crystal & space group & method & result \\
\hline
LaTaON2 & Fmmm & HSE06+SOC & undoped Seebeck coefficient (900 K) -560 μV/K \\
In₂Zn₂S₅ & P6₃mc, no. 186 & r2SCAN+rVV10 & layer step in vacuum level 3.65 eV; layer thickness between outermost nuclei 12.60 Å; layer strain when freed -0.4 %; layer spacing in the crystal 15.16 Å; shortest contact between layers 3.32 Å \\